r2SCAN gives Sr2PtAu3In4 (space group P-4m2) an absorptive part of the interband relative permittivity at 0.5 eV of 71, an absorptive part of the interband relative permittivity at 0.75 eV of 53, an absorptive part of the interband relative permittivity at 1 eV of 41, an absorptive part of the interband relative permittivity at 1.25 eV of 26, an absorptive part of the interband relative permittivity at 1.5 eV of 24 and an absorptive part of the interband relative permittivity at 2 eV of 13. r2SCAN with HSE06 band edges predicts that a Cr atom occupying a Cd lattice site in Cd2Si2AsP3 (space group C2) has a 0–0 transition energy for hole capture starting from charge state -1 of 1.47 eV, an E_rel (h⁺ capture at q = -1) of 0.11 eV, an emission peak energy for radiative hole capture in charge state -1 of 1.35 eV and a 300 K emission peak width (FWHM) for capture of a VBM hole by the -1 charge state of 0.18 eV. r2SCAN+rVV10 predicts that a monoclinic Nb2Se3(10-1)/tetragonal cadmium silicon arsenide (110) junction (remark: this method failed a lab check: work of separation) has a work of interfacial separation of 0.347 J/m^2. r2SCAN+rVV10 gives the (001) face of BaSrTi2O6 (space group P4/mmm) a specific surface energy of 1.3 J/m^2.